DFT results

## Ag₂SiSe₃ (space group Cmc2₁)
r2SCAN+rVV10 and r2SCAN results
remark: signs depend on the cell's orientation
piezoelectric strain constant d15: -11.2 pC/N
piezoelectric strain constant d24: -16.8 pC/N
piezoelectric strain constant d31: -7.5 pC/N
piezoelectric strain constant d32: 2.4 pC/N
piezoelectric strain constant d33: -0.4 pC/N

## ordered ZnTe₀.₂₅Se₀.₇₅ (space group R3m)
r2SCAN+rVV10 and r2SCAN results
remark: signs depend on the cell's orientation
piezoelectric strain constant d15: 0.0 pC/N
piezoelectric strain constant d22: -0.1 pC/N
piezoelectric strain constant d31: 0.1 pC/N
piezoelectric strain constant d33: 0.3 pC/N

## MnSnTeO₆ (space group P321)
r2SCAN+U and HSE06 results
remark: signs depend on the cell's orientation
piezoelectric strain constant d11: 0.5 pC/N
piezoelectric strain constant d14: -1.5 pC/N

## Bi₆CoO₈(SO₄)₂ (space group C2)
r2SCAN+U and HSE06 results
remark: signs depend on the cell's orientation
piezoelectric strain constant d14: 4.1 pC/N
piezoelectric strain constant d16: 2.5 pC/N
piezoelectric strain constant d21: -3.7 pC/N
piezoelectric strain constant d22: 15.5 pC/N
piezoelectric strain constant d23: 2.9 pC/N
piezoelectric strain constant d25: 6.0 pC/N

## Ca₂Al₂SiO₇ (space group P2₁)
r2SCAN meta-GGA results
remark: signs depend on the cell's orientation
piezoelectric strain constant d34: 2.4 pC/N
piezoelectric strain constant d36: 11.7 pC/N

## NiMnV₄O₁₂ (space group C2)
r2SCAN+U and HSE06 results
remark: signs depend on the cell's orientation
piezoelectric strain constant d34: 3.0 pC/N
piezoelectric strain constant d36: -0.5 pC/N

## BaInGaF₆ (space group P3m1)
r2SCAN meta-GGA results
remark: signs depend on the cell's orientation
piezoelectric strain constant d15: 1.2 pC/N
piezoelectric strain constant d22: -23.2 pC/N
piezoelectric strain constant d31: 0.8 pC/N
piezoelectric strain constant d33: 27.6 pC/N

## Bi₂O₂(SO₃) (space group P1)
r2SCAN meta-GGA results
remark: signs depend on the cell's orientation
piezoelectric strain constant d21: 5.5 pC/N
piezoelectric strain constant d22: 43.1 pC/N
piezoelectric strain constant d23: -11.9 pC/N
piezoelectric strain constant d24: 6.7 pC/N
piezoelectric strain constant d25: 1.2 pC/N
piezoelectric strain constant d26: -15.6 pC/N

## Zn4SeS3 (space group P-43m)
r2SCAN meta-GGA results
remark: signs depend on the cell's orientation
piezoelectric strain constant d14: -1.9 pC/N

## SrLa₂Te₄ (space group I4̄2d)
r2SCAN+rVV10 and r2SCAN results
remark: signs depend on the cell's orientation
piezoelectric strain constant d14: -10.3 pC/N
piezoelectric strain constant d36: -11.2 pC/N

## KMgP3O9 (space group P-6c2)
r2SCAN meta-GGA results
remark: signs depend on the cell's orientation
piezoelectric strain constant d22: 0.6 pC/N

## CaLaMnSnO₆ (space group P1)
r2SCAN+U and HSE06 results
remark: signs depend on the cell's orientation
piezoelectric strain constant d31: 0.0 pC/N
piezoelectric strain constant d32: -0.4 pC/N
piezoelectric strain constant d33: 0.2 pC/N
piezoelectric strain constant d34: 0.0 pC/N
piezoelectric strain constant d35: -2.1 pC/N
piezoelectric strain constant d36: -1.3 pC/N

## AgCdAlTe₃ (space group Cm)
r2SCAN+rVV10 and r2SCAN results
remark: signs depend on the cell's orientation
piezoelectric strain constant d11: 3.7 pC/N
piezoelectric strain constant d12: -1.8 pC/N
piezoelectric strain constant d13: -1.6 pC/N
piezoelectric strain constant d15: -1.8 pC/N
piezoelectric strain constant d24: -1.1 pC/N
piezoelectric strain constant d26: -4.4 pC/N

## ordered YAgTe₁.₅Se₀.₅ (space group Cm)
r2SCAN+rVV10 and r2SCAN results
remark: signs depend on the cell's orientation
piezoelectric strain constant d31: 5.2 pC/N
piezoelectric strain constant d32: -7.1 pC/N
piezoelectric strain constant d33: 1.0 pC/N
piezoelectric strain constant d35: -1.3 pC/N

## defect chalcopyrite HgIn₂Se₄
r2SCAN+rVV10 and r2SCAN results
remark: signs depend on the cell's orientation
piezoelectric strain constant d14: 13.2 pC/N
piezoelectric strain constant d15: -2.3 pC/N
piezoelectric strain constant d31: -1.4 pC/N
piezoelectric strain constant d36: 14.6 pC/N

## Ti₂V₂O₇ (space group P1)
r2SCAN+U and HSE06 results
remark: signs depend on the cell's orientation
piezoelectric strain constant d31: 0.0 pC/N
piezoelectric strain constant d32: 2.2 pC/N
piezoelectric strain constant d33: 2.1 pC/N
piezoelectric strain constant d34: 4.1 pC/N
piezoelectric strain constant d35: -3.8 pC/N
piezoelectric strain constant d36: -5.1 pC/N

## CoCr₂Se₃S (space group Cm)
r2SCAN and HSE06 results
remark: signs depend on the cell's orientation
piezoelectric strain constant d31: 0.4 pC/N
piezoelectric strain constant d32: -0.2 pC/N
piezoelectric strain constant d33: 0.1 pC/N
piezoelectric strain constant d35: 1.3 pC/N

## rhombohedral ZnIn₂S₄ (space group R3m)
r2SCAN+rVV10 and r2SCAN results
remark: signs depend on the cell's orientation
piezoelectric strain constant d15: 3.5 pC/N
piezoelectric strain constant d22: -0.1 pC/N
piezoelectric strain constant d31: -1.0 pC/N
piezoelectric strain constant d33: 17.8 pC/N

## RuAsP (space group Pmn2₁)
r2SCAN meta-GGA results
remark: signs depend on the cell's orientation
piezoelectric strain constant d15: -0.1 pC/N
piezoelectric strain constant d24: 0.2 pC/N
piezoelectric strain constant d31: -0.6 pC/N
piezoelectric strain constant d32: -0.2 pC/N
piezoelectric strain constant d33: 0.4 pC/N

## MnAlW₂O₈ (space group Pc)
r2SCAN+U and HSE06 results
remark: signs depend on the cell's orientation
piezoelectric strain constant d11: -0.4 pC/N
piezoelectric strain constant d12: -1.1 pC/N
piezoelectric strain constant d13: 1.1 pC/N
piezoelectric strain constant d15: 4.7 pC/N
piezoelectric strain constant d24: 1.9 pC/N
piezoelectric strain constant d26: -1.1 pC/N

## chalcopyrite CuAlTe₂
r2SCAN+rVV10 and r2SCAN results
remark: signs depend on the cell's orientation
piezoelectric strain constant d14: -0.8 pC/N
piezoelectric strain constant d36: -0.6 pC/N

## Ca₃Cr₂O₈ (space group C2)
r2SCAN+U and HSE06 results
remark: signs depend on the cell's orientation
piezoelectric strain constant d34: 13.6 pC/N
piezoelectric strain constant d36: 1.0 pC/N

## ordered Mg₀.₅Hg₀.₂₅Cd₀.₂₅Se (space group I4̄2m)
r2SCAN+rVV10 and r2SCAN results
remark: signs depend on the cell's orientation
piezoelectric strain constant d14: -11.8 pC/N
piezoelectric strain constant d36: -12.6 pC/N

## Sr3ZrV2O9 (space group C2)
r2SCAN+U and HSE06 results
remark: signs depend on the cell's orientation
piezoelectric strain constant d14: -15.3 pC/N
piezoelectric strain constant d16: -8.8 pC/N
piezoelectric strain constant d21: -1.3 pC/N
piezoelectric strain constant d22: -4.5 pC/N
piezoelectric strain constant d23: -0.7 pC/N
piezoelectric strain constant d25: -7.5 pC/N